Computed values

CuIn<sub>2</sub>AsTe<sub>2</sub> (Cc) | r²SCAN+rVV10 | unit cell volume: 703.9 Å³ | number of formula units Z: 4
LaRuNiGa<sub>2</sub> (P4/nmm) | DFT-r2SCAN | unit cell volume: 181.6 Å³ | number of atoms in the cell: 10
Bi<sub>3</sub>InO<sub>7</sub> (C222<sub>1</sub>) | r²SCAN+rVV10 | unit cell volume (44 atoms): 628.8 Å³
As<sub>2</sub>O<sub>3</sub> (R3m) | rev-vdW-DF2 (remark: doubtful: it relaxed to a cell whose proportions differ from the given one's by over 8%) | unit cell volume (hexagonal axes): 267.5 Å³ | number of formula units Z: 3
Ti<sub>2</sub>NbMn<sub>3</sub> (P4/mmm) | DFT-PBEsol | unit cell volume (6 atoms): 78.88 Å³
Rh<sub>6</sub>Mg<sub>4</sub>InGa (I4/mmm) | DFT-PBEsol | unit cell volume (24 atoms): 352.7 Å³
Sr<sub>6</sub>Ca<sub>6</sub>SnSi<sub>5</sub> (P-6) | GAM | unit cell volume (18 atoms): 570.7 Å³ | volume per atom: 31.70 Å³
BiS<sub>2</sub> (P-1) | rVV10 | unit cell volume (Z = 2): 165.4 Å³ | volume per atom: 27.56 Å³
V<sub>4</sub>C<sub>2</sub>SbAs (P-6m2) | DFT-r2SCAN | unit cell volume: 101.4 Å³ | number of atoms in the cell: 8 | volume per atom: 12.68 Å³
Ag4TiTe4 (I-42m) | B3LYP+SOC | unit cell volume (Z = 2): 577.9 Å³
LaGaZn (C2/m) | MACE-MPA-0 (machine-learned potential) | unit cell volume (12 atoms): 274.1 Å³
MnTl<sub>2</sub>SiPo<sub>4</sub> (I-42m) | r²SCAN+rVV10 | unit cell volume: 521.3 Å³ | number of atoms in the cell: 16